r²SCAN+rVV10 run on KYNb3Cl13 in P3 finished: cell volume (18 atoms) = 447.7 Å³
HSE run on A15 Ti3Ir finished: cell volume V = 123.7 Å³, number of formula units Z = 2
r²SCAN run on MgPdBN in P4/nmm finished: volume of the conventional unit cell (Z = 2) = 96.30 Å³, volume per atom = 12.04 Å³
rev-vdW-DF2 run on orthorhombic NaTaS3 in Cmcm finished: unit cell volume = 387.2 Å³, number of atoms in the cell = 20, volume per atom = 19.36 Å³
GGA-PBEsol run on rhombohedral Mg6HgO7 in R-3m finished: cell volume V (hexagonal axes, 42 atoms) = 420.4 Å³, volume per atom = 10.01 Å³
GGA-PBEsol run on TaCo2Sn in Fm-3m finished: unit cell volume = 224.5 Å³, number of atoms in the cell = 16
LDA run on LiF (lithium fluoride) finished: conventional cell volume = 59.85 Å³, number of atoms in the cell = 8, volume per atom = 7.481 Å³
PET-MAD-S 1.6 (machine-learned potential) run on PbFI in P4/nmm (remark: doubtful: it relaxed to a cell whose proportions differ from the given one's by over 8%) finished: volume of the unit cell (Z = 2) = 162.9 Å³, volume per atom = 27.15 Å³
HSE03 run on Mo2Al in P-3m1 finished: unit cell volume = 45.46 Å³, number of formula units Z = 1, volume per atom = 15.15 Å³
LDA run on rhombohedral ZnGeSe2 in R-3m finished: unit cell volume (hexagonal axes, Z = 3) = 233.2 Å³
r²SCAN run on antifluorite Na2Se in Fm-3m finished: volume of the conventional unit cell = 311.8 Å³, number of formula units Z = 4
GGA-PBEsol run on trigonal Hf6PtSn in P3 finished: cell volume = 477.3 Å³, number of formula units Z = 3